Simulation summary

Cd<sub>2</sub>AuPuO<sub>6</sub> [C2/m, monoclinic] | r²SCAN | electron effective mass m<sub>n</sub>* (density of states): 2.2 m₀ | N<sub>C</sub> (300 K): 8.4e+19 cm^-3 | gap to the next-higher conduction band in the same spin channel: 0.19 eV | E<sub>CBM</sub>(opposite spin) − E<sub>CBM</sub>: 0.52 eV | effective mass of a hole (m*<sub>h</sub>): 3.0 m₀ | density-of-states mass m<sub>d</sub>* for holes: 2.0 m₀
MnIn<sub>2</sub>TiO<sub>6</sub> [R3, rhombohedral] | r2SCAN+U | electron effective mass m<sub>n</sub>* (density of states): 0.24 m₀ | N<sub>C</sub> (300 K): 2.9e+18 cm^-3 | gap to the next-higher conduction band in the same spin channel: 0.58 eV | E<sub>CBM</sub>(opposite spin) − E<sub>CBM</sub>: 0.14 eV | effective mass of a hole (m*<sub>h</sub>): 2.0 m₀ | density-of-states mass m<sub>d</sub>* for holes: 1.9 m₀
CrMoO4Cl [C2/m] | r2SCAN+U | electron effective mass m<sub>n</sub>* (density of states): 8.4 m₀ | N<sub>C</sub> (300 K): 6.1e+20 cm^-3 | gap to the next-higher conduction band in the same spin channel: 0.03 eV | effective mass of a hole (m*<sub>h</sub>): 10 m₀ | density-of-states mass m<sub>d</sub>* for holes: 8.6 m₀ | hole effective density of states (Nv) at 300 K: 6.3e+20 cm^-3
Sr<sub>2</sub>PtHfO<sub>6</sub> [Fm-3m, cubic] | r²SCAN | electron effective mass m<sub>n</sub>* (density of states): 4.4 m₀ | N<sub>C</sub> (300 K): 2.3e+20 cm^-3 | E<sub>CB2</sub> − E<sub>CB1</sub>: 0.00 eV | effective mass of a hole (m*<sub>h</sub>): 1.9 m₀ | density-of-states mass m<sub>d</sub>* for holes: 10 m₀ | hole effective density of states (Nv) at 300 K: 8.5e+20 cm^-3
PmGdO<sub>2</sub>I<sub>2</sub> [P4mm, tetragonal] | r2SCAN+rVV10 | electron effective mass m<sub>n</sub>* (density of states): 18 m₀ | N<sub>C</sub> (300 K): 2e+21 cm^-3 | gap to the next-higher conduction band in the same spin channel: 0.02 eV | effective mass of a hole (m*<sub>h</sub>): 0.86 m₀ | density-of-states mass m<sub>d</sub>* for holes: 4.6 m₀ | hole effective density of states (Nv) at 300 K: 2.5e+20 cm^-3
C<sub>8</sub>H<sub>18</sub>Cl<sub>6</sub>N<sub>10</sub>P<sub>6</sub> [P-1, triclinic] | r2SCAN+rVV10 | electron effective mass m<sub>n</sub>* (density of states): 4.5 m₀ | N<sub>C</sub> (300 K): 2.4e+20 cm^-3 | E<sub>CB2</sub> − E<sub>CB1</sub>: 0.04 eV | effective mass of a hole (m*<sub>h</sub>): 14 m₀ | density-of-states mass m<sub>d</sub>* for holes: 10 m₀ | hole effective density of states (Nv) at 300 K: 8.4e+20 cm^-3
CsKGeSe2S [C2/m] | r2SCAN+rVV10 | electron effective mass m<sub>n</sub>* (density of states): 1.2 m₀ | N<sub>C</sub> (300 K): 3.2e+19 cm^-3 | E<sub>CB2</sub> − E<sub>CB1</sub>: 0.66 eV | effective mass of a hole (m*<sub>h</sub>): 2.2 m₀ | density-of-states mass m<sub>d</sub>* for holes: 3.5 m₀ | hole effective density of states (Nv) at 300 K: 1.7e+20 cm^-3
Cd<sub>3</sub>(C<sub>4</sub>O<sub>4</sub>)<sub>2</sub>(OH)<sub>2</sub> [C2/m, monoclinic] | r2SCAN+rVV10 | electron effective mass m<sub>n</sub>* (density of states): 0.59 m₀ | N<sub>C</sub> (300 K): 1.1e+19 cm^-3 | E<sub>CB2</sub> − E<sub>CB1</sub>: 0.55 eV | effective mass of a hole (m*<sub>h</sub>): 1.9 m₀ | density-of-states mass m<sub>d</sub>* for holes: 4.3 m₀ | hole effective density of states (Nv) at 300 K: 2.2e+20 cm^-3
K6OSe2 [P-3m1] | r2SCAN+rVV10 | electron effective mass m<sub>n</sub>* (density of states): 0.35 m₀ | N<sub>C</sub> (300 K): 5.1e+18 cm^-3 | E<sub>CB2</sub> − E<sub>CB1</sub>: 2.29 eV | effective mass of a hole (m*<sub>h</sub>): 9.3 m₀ | density-of-states mass m<sub>d</sub>* for holes: 9.4 m₀ | hole effective density of states (Nv) at 300 K: 7.2e+20 cm^-3
Rb<sub>2</sub>C<sub>6</sub>O<sub>4</sub>Br<sub>2</sub>·2H<sub>2</sub>O [P2<sub>1</sub>/c, monoclinic] | r2SCAN+rVV10 | electron effective mass m<sub>n</sub>* (density of states): 11 m₀ | N<sub>C</sub> (300 K): 9.4e+20 cm^-3 | E<sub>CB2</sub> − E<sub>CB1</sub>: 0.00 eV | effective mass of a hole (m*<sub>h</sub>): 3.8 m₀ | density-of-states mass m<sub>d</sub>* for holes: 10 m₀ | hole effective density of states (Nv) at 300 K: 8.5e+20 cm^-3
Rb<sub>3</sub>NaZn<sub>2</sub>F<sub>8</sub> [P-3m1, trigonal] | r²SCAN | electron effective mass m<sub>n</sub>* (density of states): 0.58 m₀ | N<sub>C</sub> (300 K): 1.1e+19 cm^-3 | E<sub>CB2</sub> − E<sub>CB1</sub>: 2.14 eV | effective mass of a hole (m*<sub>h</sub>): 15 m₀ | density-of-states mass m<sub>d</sub>* for holes: 22 m₀ | hole effective density of states (Nv) at 300 K: 2.6e+21 cm^-3
Mn<sub>2</sub>CrTi<sub>3</sub>(PO<sub>4</sub>)<sub>6</sub> [R3, rhombohedral] | r2SCAN+U | electron effective mass m<sub>n</sub>* (density of states): 8.4 m₀ | N<sub>C</sub> (300 K): 6.1e+20 cm^-3 | gap to the next-higher conduction band in the same spin channel: 0.12 eV | E<sub>CBM</sub>(opposite spin) − E<sub>CBM</sub>: 0.18 eV | density-of-states mass m<sub>d</sub>* for holes: 15 m₀ | hole effective density of states (Nv) at 300 K: 1.5e+21 cm^-3